Simulation summary

crystal	symmetry	functional	interband part of Im ε(ω) at a photon energy of 3 eV	interband part of Im ε(ω) at a photon energy of 5 eV
LaScSn	I4/mmm	r²SCAN	10	9.2